## O7P2Zr [Pnnm], (001) face, 10.9 Å thick
DFT (PBEsol) results
surface electron affinity (EA): 5.2 eV

## Be2CdSe3 [Fdd2], point defect Li_{Cd}
r²SCAN with HSE06 band edges results
remark: further charges may be stable
emission bandwidth at 300 K for electron capture by a center of charge 0: 0.41 eV

## Ag2Ba4Pt [C2/m]
r2SCAN meta-GGA results
occupation n_5p per Ba atom: 6.0
band center ε_5p − EF of occupied Ba states: -14.35 eV
occupation n_5d per Pt atom: 9.5
band center ε_5d − EF of occupied Pt states: -2.97 eV
occupation n_4d per Ag atom: 9.9
band center ε_4d − EF of occupied Ag states: -4.89 eV

## AgBaIn2Pb [I4mm]
r2SCAN meta-GGA results
average partial charge on barium by Bader partitioning: 1.28 e
average partial charge on silver by Bader partitioning: -0.59 e
average partial charge on indium by Bader partitioning: 0.01 e
average partial charge on lead by Bader partitioning: -0.72 e

## Rh6Sc5Y [Cmmm]
r2SCAN meta-GGA results
real permittivity ε′ at 633 nm: -5.9
imaginary part of the dielectric constant at a wavelength of 633 nm: 11

## MnNbRu2 [P4/mmm]
DFT (PBEsol) results
magnetization M: 0.9 μB/atom

## AgCa3In3 [C2/m]
r2SCAN meta-GGA results
average partial charge on calcium by Bader partitioning: 1.36 e
average partial charge on silver by Bader partitioning: -1.02 e
average partial charge on indium by Bader partitioning: -1.02 e

## C10H8Cl2N2OPb [C2]
r²SCAN+rVV10 results
occupation n_3p per Cl atom: 5.5
centroid of the occupied Cl 3p PDOS (E_VBM = 0): -1.75 eV

## CuLaSb2 [P4/nmm]
r²SCAN+rVV10 results
interband contribution to ε2 at 3 eV: 18
interband contribution to ε2 at 5 eV: 8.2

## InLiTe2 [R-3m]
PET-MAD-S 1.6 (machine-learned potential) results
G_VRH: 23.47 GPa
Hill Young's modulus EH: 57.18 GPa
C11: 69.09 GPa
C12: 22.17 GPa
C13: 17.18 GPa
C33: 55.74 GPa

## Al3MnSc2 [R-3m]
r2SCAN meta-GGA results
slope of ln(magnetic moment) vs. ln(volume): 0.75
bulk modulus B: 90.1 GPa

## AgK4Np3O12 [Im-3m]
r²SCAN+U results
occupation n_5f per Np atom: 3.6
band center ε_5f − EF of occupied Np states: -1.94 eV
occupation n_2p per O atom: 4.6
band center ε_2p − EF of occupied O states: -2.63 eV

## Pd4PtRh, (001)-oriented slab, ~13 Å thick, indexed on the ordered crystal's axes, outermost Pd replaced by Ag
vdW-DF-C09 results
magnetization M: 0.2 μB/atom

## Nd3WO6(BO3) [P63]
HSE06 hybrid DFT results
density: 7.07 g/cm3
signed distance to the hull of all other phases (positive above): -17 meV/atom

## FeO3Tm [Pnma]
DFT (PBE) results
remark: in its own antiferromagnetic order; 4f moments left out
magnetization M: 0.0 μB/atom

## La2N6Pm3Pu [C2/m]
r2SCAN meta-GGA results
heat of formation: -1.6 eV atom⁻¹

## CsF6IrLi [P312]
HSE06 hybrid DFT results
magnitude of the largest Ir magnetic moment within atomic spheres: 0.54 μ_B

## ordered W0.5Mo0.5S4 [P1], carriers: holes
HSE06 with spin-orbit coupling where it matters, averaged at 300 K, over all directions results
average hole effective mass (HSE06): 0.57 m_0

## ordered Mg0.25Cd0.25Zn0.5Te [I-42m]
derived from r²SCAN and from the RPA on the volume (on r²SCAN's orbitals) results
RPA contraction: 1.0 %

## GeHf3 [P42/n], (120) face
r²SCAN+rVV10 results
work function Φ: 3.9 eV

## Ba3Ti2O7 [Fmm2], K on Ba's site, site 8c at 0 0.18 0.0, in the growth that favours it most
r²SCAN with HSE06 band edges results
remark: further charges may be stable
formation energy for EF in the middle of the band gap: -0.02 eV

## Ni5InAl4 [P4/mmm]
r2SCAN meta-GGA results
occupation n_3d per Ni atom: 9.0
band center ε_3d − EF of occupied Ni states: -2.26 eV
occupation n_5s per In atom: 1.0
band center ε_5s − EF of occupied In states: -7.02 eV
occupation n_5p per In atom: 2.4
band center ε_5p − EF of occupied In states: -4.40 eV

## Zr–Ti–O glass (28 at.% Zr, 5.3 at.% Ti and 66.7 at.% O)
r²SCAN+rVV10 results
remark: a learned potential made the glass
density: 5.26 g/cm3

## RuGa6 [Cmcm]
r2SCAN meta-GGA results
Drude plasma frequency: 3.21 eV
root-mean-square Fermi velocity: 5.49 ×10⁵ m/s
product of electrical resistivity ρ and carrier mean free path λ: 28.1 ×10⁻¹⁶ Ω m²
ωp,min: 2.44 eV
maximum Drude plasma frequency: 3.98 eV
figure of merit ρλ along the optimal transport axis: 19.7 ×10⁻¹⁶ Ω m²